Computed values

With PET-OMat-S (machine-learned potential), we obtain for Y<sub>3</sub>NiAl<sub>3</sub>Ge<sub>2</sub> (P-62m, #189) a unit cell volume (Z = 1) of 174.8 Å³.

With DFT-PBEsol, we obtain for In<sub>2</sub>SSe<sub>2</sub> (Imm2, #44) a unit cell volume of 276.7 Å³ and a number of atoms in the cell of 10.

With PET-OMAD-S (machine-learned potential), we obtain for BN (F-43m) a volume of the conventional unit cell of 46.85 Å³ and a number of formula units Z of 4.

Calculations on CsYRuH<sub>6</sub> (F-43m, #216) with PBE0 yield a unit cell volume of 456.1 Å³ and a number of atoms in the cell of 36.

Calculations on NaCd2GaS4 (I-42m) with r2SCAN+D3(BJ) yield a unit cell volume of 380.3 Å³, a number of formula units Z of 2 and a volume per atom of 23.77 Å³.

Calculations on Li<sub>2</sub>MgSi (P-43m, #215) with DFT (r2SCAN) yield a unit cell volume of 255.8 Å³, a number of atoms in the cell of 16 and a volume per atom of 15.99 Å³.

With DFT-PBE, we obtain for Cs2HfCl3I3 (R3m) a unit cell volume (hexagonal axes) of 1114 Å³ and a number of formula units Z of 3.

With DFT (r2SCAN), we obtain for CsCuHfS<sub>3</sub> (P2<sub>1</sub>/m, #11) a unit cell volume of 297.0 Å³, a number of formula units Z of 2 and a volume per atom of 24.75 Å³.

Calculations on BaY<sub>3</sub>Pd (Pm-3m, #221) with AM05 yield a cell volume V of 169.8 Å³ and a number of atoms in the cell of 5.

Calculations on Be<sub>2</sub>Sn<sub>2</sub>P<sub>3</sub>Bi (C2, #5) with DFT-PBEsol yield a unit-cell volume of 348.1 Å³, a number of formula units Z of 2 and a volume per atom of 21.76 Å³.

With r2SCAN+rVV10, we obtain for Ba<sub>3</sub>TcN<sub>3</sub> (P6<sub>3</sub>/m, #176) a unit-cell volume of 325.4 Å³ and a number of formula units Z of 2.

Calculations on LuCo<sub>3</sub> (R-3m, #166) with optB88-vdW yield a cell volume (hexagonal axes, Z = 9) of 499.7 Å³.

Calculations on monoclinic Cu2GeS3 (Cc) with r2SCAN+D3(BJ) yield a cell volume of 431.0 Å³ and a number of atoms in the cell of 24.

Calculations on GeSiC<sub>2</sub> (P-6m2, #187) with PBEsol+D3(BJ)-ATM yield a cell volume of 55.53 Å³ and a number of formula units Z of 1.

Calculations on cubic LiRb₂SbCl₆ (Fm3̄m) with r2SCAN+rVV10 yield a unit cell volume of 1088 Å³, a number of atoms in the cell of 40 and a volume per atom of 27.19 Å³.

Calculations on BaAlNiGe<sub>2</sub> (F222, #22) with DFT-PBEsol yield a unit cell volume (20 atoms) of 395.3 Å³ and a volume per atom of 19.76 Å³.

Calculations on Sr<sub>3</sub>MoO<sub>6</sub> (P2<sub>1</sub>/c, #14) with DFT-PBE yield a cell volume of 300.2 Å³ and a number of atoms in the cell of 20.

With DFT (r2SCAN), we obtain for Ce<sub>6</sub>Mg<sub>23</sub>Ge (Fm-3m, #225) a volume of the unit cell of 3101 Å³ and a number of formula units Z of 4.

With DFT-PBEsol, we obtain for Li<sub>2</sub>PdH<sub>4</sub> (I4/mmm, #139) a unit cell volume (Z = 2) of 126.5 Å³.

Calculations on Bi4As2S3 (P-3m1) with PET-MAD-S 1.6+D3(BJ) (machine-learned potential) yield a unit cell volume (9 atoms) of 236.4 Å³.

With PET-OMAD-S (machine-learned potential), we obtain for Zr<sub>2</sub>TiRh<sub>9</sub> (P-3m1, #164) a unit-cell volume of 173.6 Å³ and a number of formula units Z of 1.

Calculations on SnClF (P4/nmm, #129) with DFT (r2SCAN) yield a unit-cell volume of 118.3 Å³, a number of atoms in the cell of 6 and a volume per atom of 19.72 Å³.

With DFT-PBEsol, we obtain for PtMg<sub>3</sub> (Pm-3m, #221) a cell volume of 70.00 Å³ and a number of atoms in the cell of 4.

With PET-OMat-S (machine-learned potential), we obtain for HfAu3 (R-3m) a unit-cell volume (hexagonal axes, 36 atoms) of 673.1 Å³.